crystal, symmetry, case, method, remark, result
pabstite (BaSnSi₃O₉), -, Ba-site vacancy, r²SCAN with HSE06 band edges, further charges may be stable, transition level above valence band (-1/-2) 2.01 eV; transition level below conduction band (-1/-2) 3.79 eV
Zn2SiTe4, I-4, -, r²SCAN, -, density 5.34 g/cm³; energy above competing phases 23 meV/atom; cohesive energy 2.73 eV/atom